Calculated properties

| Formula | Symmetry | Theory | Result |
|---|---|---|---|
| Mn2TiO6 | P-31m | r2SCAN+U | electron mass (in the ab plane) 1.9 m_e; electron mass (along c) 1.2 m_e |
| Ag<sub>3</sub>PuBr<sub>7</sub> | Cm | r2SCAN+rVV10 | electron mass (along b) 16 m_e; electron mass (at 8° from c) 18 m_e |
| KNa<sub>2</sub>ZrF<sub>8</sub> | P2/m | r2SCAN | electron mass (along a) 11 m_e |
| NaPO<sub>2</sub>F<sub>2</sub> | P-1 | r2SCAN | electron mass (at 20° from [110]) 0.57 m_e; electron mass (at 11° from the normal to the ab plane) 0.60 m_e; electron mass (at 15° from [1−10]) 0.62 m_e |